Calculated properties

We ran r2SCAN meta-GGA on monoclinic Pt2Pd2NiFe4 (C2/m) and found that its ΔEf is -0.2 eV atom⁻¹.
We ran r2SCAN meta-GGA on monoclinic Zn3Mg3As4 (Cm) and found that its shear modulus is 29.9 GPa, its Young's modulus E is 76.3 GPa, its negative ratio of transverse to axial strain is 0.28, its crystal density is 4.33 g/cc, its bulk modulus B is 56.6 GPa and its universal anisotropy is 0.62.
When tetragonal AgBaNaGeSe4 (I-4) is calculated with HSE06 hybrid DFT, the effective mass of electrons is 0.23 m0.
When tetragonal Hg2Cd2MgTe5 (I-4m2) is calculated with HSE06 hybrid DFT, the volume is 35 Å³ per atom.
We ran r2SCAN+rVV10 shifted to the HSE06 gap on triclinic NaIBr3 (P-1) and found that its refractive index in the long-wavelength limit is 2.37, its high-frequency dielectric constant is 5.60, its refractive index at a wavelength of 589 nm is 2.73, its birefringence in the long-wavelength limit is 1.012, its Δn(589 nm) is 1.460 and its direct absorption edge (α = 1 μm⁻¹) is 2.73 eV.
When CsKCAs2 (Cm) (3 + 3 superlattice) is calculated with PET-OMAD-S (machine-learned potential), the volume is 35 Å³ per atom.
When tetragonal Al2Au2Sr (P4/nmm) is calculated with r2SCAN meta-GGA, the Au 5d orbital occupancy per atom is 9.6, the mean energy of the filled gold 5d states measured from the Fermi level is -5.33 eV, the Al 3p orbital occupancy per atom is 2.5 and the mean energy of the filled aluminum 3p states measured from the Fermi level is -2.96 eV.
When monoclinic GaAgSeS (Cc) (temperature: 300) is calculated with DFT (PBEsol), the maximum directional κ_lat at T = 300 K from the phonon BTE with PBEsol force constants is 1.01 W m-1 K-1, the directionally averaged isotopically pure lattice thermal conductivity κ_lat at 300 K from the Boltzmann transport equation with the PBEsol functional is 0.90 W m-1 K-1, the proportion of heat-carrying phonon scattering caused by 4-phonon interactions at 300 K (Peierls-Boltzmann equation, DFT-PBEsol) is 28.0 %, the mean free path at which the normalised cumulative κph reaches 0.5 at 300 K in PBEsol BTE calculations is 8.2 nm, the PBEsol lattice thermal conductivity κa at T = 300 K from the Peierls–Boltzmann equation is 0.95 W m-1 K-1 and the κL along b at 300 K (BTE, PBEsol) is 0.82 W m-1 K-1.
We ran r2SCAN meta-GGA on tetragonal InNbPd2 (P4/mmm) and found that its quadrupole asymmetry parameter for indium is 0.00, its magnitude of the In quadrupole coupling constant is 53.3 MHz and its highest NQR transition frequency for In is 8.88 MHz.
When orthorhombic InPd2Pt3 (Fddd) (-1% biaxial strain in the (001) plane) is calculated with DFT (PBEsol) (remark: doubtful), the total energy per atom referenced to zero strain is 3.161 meV per atom.
When a neutral vacancy on the vanadium sublattice (v_V) (14-fold site) in rhombohedral CrV4 (R-3m) (35-atom cell) is calculated with r2SCAN+rVV10, the N(E) within ~0.4 eV of EF is 1.298 states/eV per atom.
When CsCrNpS4 (P-1) is calculated with r2SCAN+rVV10 shifted to the HSE06 gap, the refractive index at 589 nm in a direction 17° from the a axis is 1.62, the refractive index n at 17° from [010] (λ = 589 nm) is 2.39 and the RI at 589 nm (6° from the c axis) is 2.44.
When rhombohedral WTiBiO6 (R3) is calculated with r2SCAN, from the optical spectrum, the Drude plasma frequency is 3.31 eV.
When tetragonal Sn2Ru2La (I4/mmm) is calculated with r2SCAN meta-GGA, the abs. cross section per particle volume (small sphere in water, 400–700 nm) is 17 μm²/μm³ and the abs. cross section per particle volume (small sphere in water, 700–1350 nm) is 6.6 μm²/μm³.
We ran HSE06 hybrid DFT on an oxygen self-interstitial (O_i) in triclinic WSb2O6 (P-1) and found that its (+2/0) thermodynamic transition level above the valence band edge is 0.68 eV, its (+2/0) thermodynamic transition level below the conduction band edge is 1.76 eV, its (0/-2) thermodynamic transition level above the valence band edge is 2.08 eV and its (0/-2) thermodynamic transition level below the conduction band edge is 0.36 eV.
When electrons in Sb2TeSe2 (R3m) is calculated with r2SCAN with spin–orbit coupling (remark: The undoped crystal's own electrons and holes change the coefficient by 10 μV/K or more up to 10¹⁹ per cm³ at 600 K and up to 10¹⁹ at 900 K, and the second set's often at heavier doping and lower temperature too. Those values, of which some even have their sign reversed, hang on the gap, and on giving electrons and holes the same relaxation time. r2SCAN usually makes a gap too narrow. HSE06 gives these bands a gap of 0.32 eV), the largest ratio of power factor to scattering time at 600 K is 38 ×10¹⁰ W/(m K² s) and the largest ratio of power factor to scattering time at 900 K is 69 ×10¹⁰ W/(m K² s).